Formula	Space group	Theory	Remark	Result
O7Ta2Zn2	C2/m, #12	DFT (r2SCAN)	has imaginary modes	ε_inf 3.83; refractive index 1.96; linear birefringence 0.038; sub-bandgap reflectance 0.105; αe 17.1 Å³ per formula unit; frequency of the highest polar LO mode 1003 cm⁻¹
FRhSe	C2/m, #12	r2SCAN and r2SCAN+rVV10	-	ε_inf 8.20; lattice contribution to the static dielectric constant 4.29; refractive index 2.86; linear birefringence 1.010; sub-bandgap reflectance 0.233; αe 8.44 Å³ per formula unit
LiMgPO4	Pnma	B3LYP	-	ε_inf 2.51
rubidium zinc phosphate	P2_1, #4	hybrid DFT (HSE06)	-	ε_inf 2.46; refractive index 1.57; linear birefringence 0.017; sub-bandgap reflectance 0.049; αe 8.35 Å³ per formula unit
LaO6SbTi	P-31c, #163	DFT (r2SCAN)	-	ε_inf 4.24; lattice contribution to the static dielectric constant 17.6; refractive index 2.06; linear birefringence 0.165; sub-bandgap reflectance 0.120; αe 15.2 Å³ per formula unit
FeSbS	P21/c	DFT (r2SCAN)	-	ε_inf 22.8; lattice contribution to the static dielectric constant 11.0; refractive index 4.78; linear birefringence 0.080; sub-bandgap reflectance 0.428; αe 10.4 Å³ per formula unit
wolframite-type MgWO4	P2/c	r2SCANh	-	ε_inf 3.95
CuO6SbTe	P-31c, #163	PBEsol+U	-	ε_inf 4.67; lattice contribution to the static dielectric constant 11.4; refractive index 2.16; linear birefringence 0.220; sub-bandgap reflectance 0.135; αe 14.7 Å³ per formula unit
dolomite-type barium titanium borate	R-3, #148	r2SCANh	-	ε_inf 3.62; lowest zone-center optical phonon frequency 90 cm⁻¹; wavenumber of the highest vibrational mode at the Brillouin zone center with TO–LO splitting 1424 cm⁻¹
H4N2O3W	P3_221, #154	r2SCAN+U and r2SCAN+U+rVV10	has imaginary modes	ε_inf 3.58; refractive index 1.89; linear birefringence 0.139; sub-bandgap reflectance 0.095; αe 9.69 Å³ per formula unit; frequency of the highest polar LO mode 3397 cm⁻¹
GeSbSe	C2/m, #12	hybrid DFT (HSE06)	-	ε_inf 12.1; refractive index 3.48; linear birefringence 0.695; sub-bandgap reflectance 0.307; αe 16.0 Å³ per formula unit
KSmS2	R-3m	hybrid DFT (HSE06)	-	ε_inf 4.41; refractive index 2.10; linear birefringence 0.251; sub-bandgap reflectance 0.126; αe 13.5 Å³ per formula unit